Formula  Space group  System  Functional  Remark  Result  observed
C4H16N10O6S  P-1  -  r2SCAN+rVV10  -  electric field gradient (EFG) Vzz at sulfur nuclei 0.41 ×10²¹ V/m²; quadrupole asymmetry parameter for sulfur 0.40; magnitude of the S quadrupole coupling constant 0.685 MHz; highest nuclear quadrupole resonance frequency of sulfur 0.352 MHz  -
C12H18F4O6  P2_12_12, no. 18  -  r2SCAN+rVV10 shifted to the HSE06 gap  -  index of refraction for a-polarized light (589 nm) 1.54; n (E ∥ b, λ = 589 nm) 1.52; real part of the refractive index for E ∥ c at 589 nm 1.54  -
Mg1 O4 Ti2  P1, no. 1  -  r2SCAN+U  -  Ti–O nearest-neighbor distance 1.92 Å; Mg–O nearest-neighbor distance 1.95 Å  -
Al1 In1 O7 Si2  C2, no. 5  -  r2SCAN-L  -  heat of formation -2.68 eV/atom  -
F-43m GaAs(100) with a Fm-3m NdSe(100) overlayer  -  -  r2SCAN+rVV10  -  minimum interfacial distance 2.72 Å; dipole-induced potential shift at the interface -1.72 eV  -
LiNbO3-type ZnSnO3  R3c  (0001) surface, ending in half a plane of Sn over 3 O, from the bulk band edges  r2SCAN  -  surface EA 5.77 eV  -
Ga8 Pd2 Pt1  C2/m, no. 12  -  r2SCAN  -  Ga–Ga nearest-neighbor distance 2.47 Å; Pt–Ga nearest-neighbor distance 2.51 Å; Pd–Ga nearest-neighbor distance 2.61 Å  -
Cl6 H1 Re1  P-1, no. 2  -  r2SCAN+rVV10  -  total magnetic moment per atom 0.00 μ_B/atom  -
Ba1 Na1 O9 P3  P2_12_12_1, no. 19  -  r2SCAN  -  Ba 5p electron count per atom (filled states) 6.0; occupied Ba 5p band center relative to the valence band maximum -9.56 eV; P 3p electron count per atom (filled states) 1.2; occupied P 3p band center relative to the valence band maximum -5.30 eV; O 2p electron count per atom (filled states) 5.0; occupied O 2p band center relative to the valence band maximum -2.53 eV  -
Au2 Cu2 Sb1  P4/mbm, no. 127  -  r2SCAN  -  optical reflectivity R at 450 nm 63 %; optical reflectivity R at 550 nm 65 %; optical reflectivity R at 633 nm 70 %; optical reflectivity R at 650 nm 71 %  -
Fm-3m NiO(100) with a P-6m2 NbN(10-12) overlayer  -  -  r2SCAN+rVV10  this method failed a lab check: work of separation  ideal work of separation 3.01 J/m²  -
B2 Ga2 O7 Sr1  R32, no. 155  -  r2SCAN shifted to the HSE06 gap  -  E_onset (direct absorption, α = 1/μm) 5.81 eV; calculated absorption onset relative to the band gap 0.10 eV; E_onset (direct absorption, α = 10/μm) 7.33 eV; direct-transition absorption coefficient α(589 nm) 0.00 per μm; maximum theoretical PV efficiency for a 0.5-micrometer-thick absorber (direct absorption only) 0.0 %  -
Ge1 Mg1 Pt1  Pnma, no. 62  -  r2SCAN  -  density of states at the Fermi level 0.29 per eV per atom  -
BaNpTcO6  P312  -  r2SCAN  -  density of states effective mass for electrons 21 m0; NC (300 K) 2.3e+21 cm^-3; energy separation to the next conduction band of the same spin 0.00 eV; hole mass 3.9 m0; DOS effective mass m*_DOS (holes) 6.8 m0; effective DOS Nv (T = 300 K) 4.5e+20 cm^-3  -
O6 Pb1 Ra2 Te1  Fm-3m, no. 225  (1 1 0) slab, slab thickness = 12.3 Å  HISS  -  calculated direct band gap 3.453 eV  -
Au5LaS4  P-1  -  r2SCAN  -  orientationally averaged effective hole mass (harmonic average) 0.749 m0  -
As1 O5 Pu1 Rb1  C2/c, no. 15  -  r2SCAN  -  heat of formation -2.36 eV/atom  -
BaTa4C6  P4/mmm  -  PBEsol  -  bulk modulus B0 175 GPa  -
O4 Tc1 Ti1  I4_1md, no. 109  -  r2SCAN+U  -  calculated band gap 0.57 eV  -
Al1 Fe2 W1  P4/mmm, no. 123  -  EAM (force field)  -  GH 61.09 GPa; VRH Young's modulus 160.6 GPa; elastic modulus C11 225.5 GPa; elastic modulus C12 123.7 GPa; elastic modulus C13 116.4 GPa; elastic modulus C33 161.0 GPa  -
Ge2 In2 S5  P-3m1, no. 164  -  OFR2  -  CBM effective mass 0.31 m0  -
γ′-tetrairon nitride  -  -  rev-vdW-DF2  -  density of electronic states g(E) within roughly 0.4 eV on either side of the Fermi level 1.064 states/eV per atom; spin polarisation of the electronic states near the Fermi level -44.35 %; max. atomic spin moment ms 2.925 μB  ordered moment 2.98 μB (fcc, for Fe, 300 K, one of two Fe sublattices)
Cu1 In1 Y1  P6_3/mmc, no. 194  -  r2SCAN  -  Y 4d partial density of states at the Fermi level per eV per Y atom 0.73; Cu 3d partial density of states at the Fermi level per eV per Cu atom 0.13; In 5s partial density of states at the Fermi level per eV per In atom 0.011; In 5p partial density of states at the Fermi level per eV per In atom 0.50  -
Rb3Li2AgF9  P-3m1  -  r2SCAN  -  average Bader volume per Rb atom 23.2 Å3; average Bader volume per Li atom 3.3 Å3; average Bader volume per Ag atom 10.8 Å3; average Bader volume per F atom 15.1 Å3  -